DFT results

With RPBE, we obtain for TaRhRu2 (P4/mmm, tetragonal) a unit cell volume of 60.11 Å³ and a number of formula units Z of 1. Calculations on PdGeSe (Pca21, orthorhombic) with DFT (r2SCAN) yield a conventional cell volume of 224.8 Å³ and a number of formula units Z of 4.